Computed values

crystal & symmetry & case & functional & remark & result \\
\hline
C14 Laves phase TaCo2 & - & - & mBEEF & - & DOS near EF (about ±0.4 eV) 1.281 states/eV per atom \\
orthorhombic TiNbMo5 & Fmm2 & uniaxial strain ∥ [010]: -1% & DFT-r2SCAN & - & distance from Ti to its farthest first-shell neighbor 3.287 angstrom; mean transverse strain ε_trans 0.334 % \\
NaLiBe2F6 & C2/c & - & DFT-r2SCAN & - & average Bader volume of Na 7.8 Å³; average Bader volume of Li 3.3 Å³; average Bader volume of Be 1.3 Å³; average Bader volume of F 16.0 Å³ \\
trigonal ScTi2N3 & P-3m1 & - & DFT-r2SCAN & doubtful & ΔEf -2.04 eV per atom \\
Zr2Ir2Zn & Immm & - & DFT-r2SCAN & - & Zn quadrupolar coupling constant CQ (absolute value) 33.5 MHz; highest nuclear quadrupole resonance frequency of zinc 9.36 MHz \\
tetragonal CaLa2Se4 & I-42d & 300 K & r2SCAN+rVV10 & - & lattice contribution to the thermal conductivity 1.5 W m-1 K-1; phonon thermal conductivity of the isotopically pure crystal 1.5 W m-1 K-1; lattice thermal conductivity of a polycrystal with 100 nm grains 1.3 W m-1 K-1; phonon thermal diffusivity 0.98 mm²/s; heat capacity at constant volume (Cv) 1.53 MJ/(m³ K); heat-capacity-weighted mean anharmonic linewidth relative to frequency (%) 1.7 \\
monoclinic NaCrV2O7 & C2 & - & r2SCAN+U & - & energy above the convex hull 10 meV/atom; ρ 3.51 g/cm³ \\
orthorhombic AgVO3·H2O & Pnma & chlorine-for-oxygen substitution (Cl_{O}), Wyckoff 4c, x = 0.2, y = 0.25, z = 0.23, in the chemical potential limit that most favors the defect & r2SCAN+rVV10 with HSE06 band edges & further charges may be stable & formation energy in the 0 charge state with the Fermi level at the valence band maximum 1.23 eV \\